Calculated properties

We ran r2SCAN+D3(BJ) on C18H10F6 in #2 and found that its unit cell volume (Z = 1) is 338.4 Å³ and its volume per atom is 9.954 Å³.
When Cs2SCl5 in #123 is calculated with r2SCAN+rVV10, the unit cell volume (16 atoms) is 521.9 Å³.
When LiSnP in #166 is calculated with r2SCAN, the unit cell volume (hexagonal axes, Z = 6) is 403.9 Å³.
When SrWO4 in #121 is calculated with PBE, the unit cell volume (Z = 2) is 203.0 Å³.
When InAl4AsPSb3 in #8 is calculated with PBEsol, the unit cell volume is 534.2 Å³ and the number of formula units Z is 2.
When LuScS2BrCl in #25 is calculated with SevenNet-l3i5+D3(BJ) (machine-learned potential), the unit cell volume is 149.7 Å³, the number of formula units Z is 1 and the volume per atom is 24.94 Å³.
When HgCdSBr in #65 is calculated with r2SCANh, the unit cell volume is 887.0 Å³ and the number of atoms in the cell is 32.
We ran PBEsol on Rb2TeSOF4 in #8 and found that its unit cell volume (18 atoms) is 362.6 Å³.
When BaAl4 in #139 is calculated with PET-OMAD-S (machine-learned potential), the unit cell volume (10 atoms) is 229.4 Å³ and the volume per atom is 22.94 Å³.
We ran LDA on zinc blende BP in #216 and found that its unit cell volume (8 atoms) is 90.54 Å³ and its volume per atom is 11.32 Å³.
When LiLaCoCu in #5 is calculated with PBEsol, the unit cell volume is 144.5 Å³ and the number of atoms in the cell is 8.
We ran PBEsol on In2GaAlS6 in Cm and found that its unit cell volume is 435.6 Å³ and its number of atoms in the cell is 20.
When Zn2AgGa in P4/mmm is calculated with r2SCAN, the unit cell volume is 63.03 Å³ and the number of formula units Z is 1.
We ran r2SCAN on Nb6PdPt in #200 and found that its unit cell volume is 138.4 Å³ and its number of formula units Z is 1.
When MgHgBeS3 in #44 is calculated with LDA, the unit cell volume is 237.6 Å³, the number of atoms in the cell is 12 and the volume per atom is 19.80 Å³.
When TaW7 in #12 is calculated with PBE, the unit cell volume is 259.6 Å³, the number of formula units Z is 2 and the volume per atom is 16.23 Å³.